Within r2SCAN meta-GGA, hexagonal Y2IrGa3 [P63/mmc] is found to have a wavelength at the reflectance minimum of 400 nm and a dip reflectivity R_dip of 45 %.